Within DFT (PBE), T′-Nd2CuO4 (space group I4/mmm) is found to have a unit-cell volume of 195.9 Å³ and a number of atoms in the cell of 14.